First-principles data

With r2SCAN+U+rVV10, we obtain for WTeCl9 (space group P-1) a hull distance of 6 meV atom⁻¹ and a ρ_calc of 3.55 g/cm3.
With r²SCAN, we obtain for tetragonal calcium magnesium sulfide (Ca3MgS4) (space group #123) a hull distance of 42 meV atom⁻¹, an atomisation energy per atom of 4.69 eV per atom and a ρ_calc of 2.59 g/cm3.
With r2SCAN+rVV10, we obtain for triclinic C15H10BrClO3S (space group #2) a hull distance of 271 meV atom⁻¹, an atomisation energy per atom of 5.10 eV per atom and a ρ_calc of 1.84 g/cm3.
Calculations on trigonal europium iridium phosphide (EuIr2P2) (space group #154) with r²SCAN yield a hull distance of 0.0 meV atom⁻¹, an atomisation energy per atom of 5.73 eV per atom, a ρ_calc of 10.9 g/cm3 and a heat of formation with spin-orbit effects included of -1.071 eV per atom.